Cd2B2O5 (P-1), Be on B's site, site 2i at 0.32 0.87 0.18 | HSE06 | ε(+1/-1) − E_v 1.16 eV | E_c − ε(+1/-1) 3.19 eV
monoclinic Ag2As3 (C2/m) | r2SCAN+SOC (remark: The undoped crystal's own electrons and holes change the coefficient by 10 μV/K or more up to 10¹⁹ per cm³ at 600 K and up to 10²⁰ at 900 K, and the second set's often at heavier doping and lower temperature too. Those values, of which some even have their sign reversed, hang on the gap, and on giving electrons and holes the same relaxation time. r2SCAN usually makes a gap too narrow. HSE06 gives these bands a gap of 0.75 eV) | intrinsic S at T = 300 K along the principal axis with the smallest σ 146 μV/K | intrinsic S at T = 600 K along the principal axis with the smallest σ 46 μV/K | intrinsic S at T = 900 K along the principal axis with the smallest σ -17 μV/K
triclinic SrVF6 (P-1) | r2SCAN+U | elastic constant C11 69.0 GPa | elastic constant C12 44.1 GPa | elastic constant C13 37.6 GPa | elastic constant C22 75.5 GPa | elastic constant C23 33.3 GPa | elastic constant C33 77.1 GPa
GeSe(001)/CaWO4(001) junction | r2SCAN+rVV10 with HSE06 band edges | VBM of GeSe relative to CaWO4 3.41 eV | CBM of GeSe relative to CaWO4 -0.841 eV
cubic Rb2CeNpS6 (Fm-3m) | r2SCAN+rVV10 | hull distance 146 meV atom⁻¹ | cohesive energy E_c 4.49 eV per atom | crystal density 4.37 g/cm³ | formation energy E_f calculated with spin–orbit coupling (SOC) -1.572 eV per atom
hexagonal Ca3Zn4P2 (P-62m) | r2SCAN | λ at the reflectance dip 520 nm | reflectivity at the dip 44 %
trigonal Ba5Nb4O15 (P-3m1), 600 K | r2SCAN | frequency ω at which the normalized cumulative κ_L reaches 50% 53 cm⁻¹ | frequency ω at which the normalized cumulative κ_L reaches 90% 298 cm⁻¹
cubic Zn8TeSe7 (F-43m), 600 K | r2SCAN | lattice thermal conductivity 6.0 W/(m K) | κ_L (isotopically pure) 6.2 W/(m K) | polycrystalline lattice thermal conductivity (100 nm grain size) 3.6 W/(m K) | phononic thermal diffusivity 3.5 mm²/s | constant-volume heat capacity 1.74 MJ/(m³ K) | heat-capacity-weighted anharmonic linewidth-to-frequency ratio in percent 2.7